DFT results

- K2BaMnV2O8 [P-3m1], O 1s core level: HSE06 binding energy relative to the valence band maximum 527.49 eV
- LaFI₂ [P6₃/mmc, no. 194], free-standing 2D crystal, 4-layer-thick film: TASK surface IP 6.96 eV
- Ga₂Sc₅ [Ibam, no. 72]: r2SCAN heat of formation -0.40 eV/atom
- LiLa2TaO6 [P21/c]: HSE06 computed band gap 5.65 eV
- zinc succinate [C2, no. 5]: r2SCAN NLO coefficient d_powder 0.70 pm/V, max. d_SHG (all polarizations parallel) 0.94 pm/V, Miller's ratio 0.228 pm/V
- HfAgLiTe₃ [P2₁/m, no. 11]: r2SCAN+rVV10 Li-site V_zz 0.097 ×10²¹ V/m², η of the EFG at Li 0.11, absolute value of eQV_zz/h at the lithium nucleus 0.094 MHz, highest ν_NQR(Li) 0.047 MHz, Ag-site V_zz -2.82 ×10²¹ V/m², η of the EFG at Ag 0.55
- cubic YN(100) with a tetragonal Cu₂CdSnS₄(001) overlayer: r2SCAN+rVV10 interfacial work of separation 1.02 J/m2, shortest distance across the interface 1.94 Å, interface dipole (ID) 1.17 eV
- ordered In₀.₇₅Al₀.₂₅N [Cm, no. 8], vacant In site, 2a position, fractional coordinates 0.24, 0, 0.91, equilibrated with the crystal's decomposition phases: r2SCAN with HSE06 band edges (remark: further charges may be stable) defect formation energy at mid-gap 4.62 eV
- BaLa2Fe [R3m]: RPA@r2SCAN heat of formation 0.24 eV/atom
- Ga₅CuO₈(311) surface [F4̄3m, no. 216]: r2SCAN+U E_surf 1.10 J/m2
- Pt₂NiO₆ [P3̄1m, no. 162], at 300 kelvin: r2SCAN+U phonon frequency below which 50% of the heat is carried for a grain size of 100 nm 103 1/cm, phonon frequency below which 90% of the heat is carried for a grain size of 100 nm 212 1/cm
- Ni₂Fe₃Si₃(101̄2) surface [P6₃/mcm, no. 193]: RPBE E_ads(H) from RPBE -0.40 eV, E_ads of OH (RPBE) -0.71 eV, difference in adsorption energy (H minus OH) calculated with the RPBE functional 0.30 eV